DFT results

At the DFT (r2SCAN) level, F substituting for O in a sheet of NiO2 (1 in 24) shows a substitution energy of -0.86 eV.